First-principles data

| compound | space group | functional | result |
|---|---|---|---|
| C7H10BrNO4S | P-1 | hybrid DFT (HSE06) | calculated min. direct gap 5.21 eV; calculated E_gap with SO coupling 4.96 eV |
| K₂PaSb₂Se₆ | C2/m | hybrid DFT (HSE06) | calculated min. direct gap 2.10 eV |